Calculated properties

| Crystal | Symmetry | Theory | Result |
|---|---|---|---|
| PdGe13Si17P | P1, triclinic | DFT (r2SCAN) | mean Bader basin volume (Pd) 23.9 Å³; mean Bader basin volume (Ge) 22.5 Å³; mean Bader basin volume (Si) 19.6 Å³; mean Bader basin volume (P) 23.5 Å³ |
| Ta4MoCr | P4/mmm, tetragonal | DFT (r2SCAN) | mean Bader basin volume (Ta) 17.0 Å³; mean Bader basin volume (Mo) 17.5 Å³; mean Bader basin volume (Cr) 13.7 Å³ |
| Ba3PtGe3 | C2/m, monoclinic | DFT (r2SCAN) | mean Bader basin volume (Ba) 29.6 Å³; mean Bader basin volume (Pt) 28.3 Å³; mean Bader basin volume (Ge) 30.0 Å³ |
| CaNi4Ge2 | P42/mnm, tetragonal | DFT (r2SCAN) | mean Bader basin volume (Ca) 12.2 Å³; mean Bader basin volume (Ni) 13.0 Å³; mean Bader basin volume (Ge) 16.6 Å³ |
| Ir3Ge2P2 | P21/c, monoclinic | DFT (r2SCAN) | mean Bader basin volume (Ir) 18.4 Å³; mean Bader basin volume (Ge) 15.2 Å³; mean Bader basin volume (P) 15.2 Å³ |
| CsKReS4 | P21/m, monoclinic | r²SCAN+rVV10 | mean Bader basin volume (Cs) 36.3 Å³; mean Bader basin volume (K) 20.7 Å³; mean Bader basin volume (Re) 16.8 Å³; mean Bader basin volume (S) 33.1 Å³ |
| Co2Ir | Pnma | DFT (r2SCAN) | mean Bader basin volume (Co) 10.2 Å³; mean Bader basin volume (Ir) 16.6 Å³ |
| MgCu4Zn8 | I4/m, tetragonal | DFT (r2SCAN) | mean Bader basin volume (Mg) 5.7 Å³; mean Bader basin volume (Cu) 15.1 Å³; mean Bader basin volume (Zn) 13.6 Å³ |
| tapiolite FeTa2O6 | - | r²SCAN+U | mean Bader basin volume (Fe) 9.5 Å³; mean Bader basin volume (Ta) 9.0 Å³; mean Bader basin volume (O) 12.9 Å³ |
| C16H16N4OS | P-1, triclinic | r²SCAN+rVV10 | mean Bader basin volume (C) 9.6 Å³; mean Bader basin volume (H) 6.2 Å³; mean Bader basin volume (O) 14.5 Å³; mean Bader basin volume (N) 14.7 Å³; mean Bader basin volume (S) 31.4 Å³ |
| MnB2S4O16 | P21/c | r²SCAN+U | mean Bader basin volume (Mn) 10.2 Å³; mean Bader basin volume (B) 1.1 Å³; mean Bader basin volume (S) 3.6 Å³; mean Bader basin volume (O) 15.6 Å³ |
| SnSbTe3 | P21/m, monoclinic | r²SCAN+rVV10 | mean Bader basin volume (Sn) 23.5 Å³; mean Bader basin volume (Sb) 25.3 Å³; mean Bader basin volume (Te) 37.7 Å³ |
| pyrochlore La2Ti2O7 | Fd-3m | DFT (r2SCAN) | mean Bader basin volume (La) 17.5 Å³; mean Bader basin volume (Ti) 7.0 Å³; mean Bader basin volume (O) 13.2 Å³ |
| C4H6N14Ni | P-1, triclinic | r²SCAN+rVV10 | mean Bader basin volume (Ni) 8.9 Å³; mean Bader basin volume (C) 7.9 Å³; mean Bader basin volume (N) 12.2 Å³; mean Bader basin volume (H) 5.1 Å³ |
| Y2ScPt4Ga3 | P-4m2 | DFT (r2SCAN) | mean Bader basin volume (Y) 15.7 Å³; mean Bader basin volume (Sc) 10.7 Å³; mean Bader basin volume (Pt) 25.3 Å³; mean Bader basin volume (Ga) 15.1 Å³ |
| FrSF5 | Pnma | DFT (r2SCAN) | mean Bader basin volume (Fr) 41.0 Å³; mean Bader basin volume (S) 11.1 Å³; mean Bader basin volume (F) 15.8 Å³ |
| Mg2Ga2Se5 | P-3m1, trigonal | r²SCAN+rVV10 | mean Bader basin volume (Mg) 5.9 Å³; mean Bader basin volume (Ga) 14.8 Å³; mean Bader basin volume (Se) 33.5 Å³ |
| Pt8CuGa2 | C2/m, monoclinic | DFT (r2SCAN) | mean Bader basin volume (Pt) 16.6 Å³; mean Bader basin volume (Cu) 10.5 Å³; mean Bader basin volume (Ga) 9.9 Å³ |
| TaAlB | Cmcm, orthorhombic | DFT (r2SCAN) | mean Bader basin volume (Ta) 15.3 Å³; mean Bader basin volume (Al) 12.0 Å³; mean Bader basin volume (B) 10.0 Å³ |
| AgCuAl2Te4 | I-42m, tetragonal | r²SCAN+rVV10 | mean Bader basin volume (Ag) 24.3 Å³; mean Bader basin volume (Cu) 16.9 Å³; mean Bader basin volume (Al) 8.9 Å³; mean Bader basin volume (Te) 42.3 Å³ |
| C3H3NO2S2 | P21/c, monoclinic | r²SCAN+rVV10 | mean Bader basin volume (C) 10.0 Å³; mean Bader basin volume (H) 5.3 Å³; mean Bader basin volume (O) 15.8 Å³; mean Bader basin volume (N) 7.7 Å³; mean Bader basin volume (S) 21.9 Å³ |
| Y3Zr7Ir4 | C2/m, monoclinic | DFT (r2SCAN) | mean Bader basin volume (Y) 17.0 Å³; mean Bader basin volume (Zr) 18.2 Å³; mean Bader basin volume (Ir) 34.0 Å³ |
| TiGeO3 | R-3 | r²SCAN+U+rVV10 | mean Bader basin volume (Ti) 6.7 Å³; mean Bader basin volume (Ge) 20.4 Å³; mean Bader basin volume (O) 13.7 Å³ |
| Ca2Co3Rh2B4 | Fmmm, orthorhombic | DFT (r2SCAN) | mean Bader basin volume (Ca) 12.0 Å³; mean Bader basin volume (Co) 12.3 Å³; mean Bader basin volume (Rh) 16.1 Å³; mean Bader basin volume (B) 9.7 Å³ |
| La12Al5Sn | Immm, orthorhombic | DFT (r2SCAN) | mean Bader basin volume (La) 31.4 Å³; mean Bader basin volume (Al) 33.1 Å³; mean Bader basin volume (Sn) 49.2 Å³ |
| AuRh5Se8 | F-43m, cubic | DFT (r2SCAN) | mean Bader basin volume (Au) 25.4 Å³; mean Bader basin volume (Rh) 16.7 Å³; mean Bader basin volume (Se) 21.8 Å³ |
| Y2Au5Zn5 | Pmmm, orthorhombic | DFT (r2SCAN) | mean Bader basin volume (Y) 16.3 Å³; mean Bader basin volume (Au) 22.2 Å³; mean Bader basin volume (Zn) 15.1 Å³ |
| ZrCo8Zn3 | P3m1, trigonal | DFT (r2SCAN) | mean Bader basin volume (Zr) 13.0 Å³; mean Bader basin volume (Co) 12.5 Å³; mean Bader basin volume (Zn) 12.8 Å³ |
| Li2SmTmSe4 | P2/m, monoclinic | DFT (r2SCAN) | mean Bader basin volume (Li) 4.1 Å³; mean Bader basin volume (Sm) 18.0 Å³; mean Bader basin volume (Tm) 15.1 Å³; mean Bader basin volume (Se) 36.3 Å³ |
| PdF4 | Cmce, orthorhombic | r²SCAN+rVV10 | mean Bader basin volume (Pd) 10.4 Å³; mean Bader basin volume (F) 11.9 Å³ |
| LaPd2GaGe | P4/nmm, tetragonal | DFT (r2SCAN) | mean Bader basin volume (La) 21.7 Å³; mean Bader basin volume (Pd) 20.8 Å³; mean Bader basin volume (Ga) 16.3 Å³; mean Bader basin volume (Ge) 17.8 Å³ |
| FrAlH2 | Cmcm, orthorhombic | DFT (r2SCAN) | mean Bader basin volume (Fr) 45.5 Å³; mean Bader basin volume (Al) 21.4 Å³; mean Bader basin volume (H) 15.7 Å³ |